Computed values

At the DFT-r2SCAN level, the zinc–4H-SiC(000$\bar{1}$) interface shows an interface energy of 1.62 J/m².

According to DFT-r2SCAN, Ta3Au on InGaP2(110) has an interface energy of 0.60 J/m².